Task: estimate the r²SCAN result for AgCuAl2S4 [I-42m].
Answer: isochoric heat capacity (50 K) 48.0 J/(mol K), isochoric heat capacity (100 K) 94.4 J/(mol K), isochoric heat capacity (200 K) 152.0 J/(mol K), isochoric heat capacity (298 K) 174.4 J/(mol K), isochoric heat capacity (600 K) 192.8 J/(mol K) and isochoric heat capacity (1000 K) 196.8 J/(mol K)

Task: estimate the r²SCAN result for intermetallic La₆Mg₂₂Al [Fm3̄m, cubic].
Answer: isochoric heat capacity (50 K) 212 J/(mol K), isochoric heat capacity (100 K) 464 J/(mol K), isochoric heat capacity (200 K) 638 J/(mol K), isochoric heat capacity (298 K) 682 J/(mol K), isochoric heat capacity (600 K) 713 J/(mol K) and isochoric heat capacity (1000 K) 719 J/(mol K)

Task: estimate the r2SCAN+U result for vanadium dioxide (VO2) [Pnma, orthorhombic].
Answer: isochoric heat capacity (50 K) 6.6 J/(mol K), isochoric heat capacity (100 K) 19.8 J/(mol K), isochoric heat capacity (200 K) 41.1 J/(mol K), isochoric heat capacity (298 K) 53.4 J/(mol K), isochoric heat capacity (600 K) 67.8 J/(mol K) and isochoric heat capacity (1000 K) 72.0 J/(mol K)
In the lab, V2O4 (P21/c) shows a heat capacity of 115.4 J/(mol K) (298.15 K).

Task: estimate the r2SCAN+rVV10 result for Sr₂ZnSbP [Cmc2₁, orthorhombic].
Answer: isochoric heat capacity (50 K) 50.5 J/(mol K), isochoric heat capacity (100 K) 90.0 J/(mol K), isochoric heat capacity (200 K) 113.5 J/(mol K), isochoric heat capacity (298 K) 119.5 J/(mol K), isochoric heat capacity (600 K) 123.5 J/(mol K) and isochoric heat capacity (1000 K) 124.0 J/(mol K)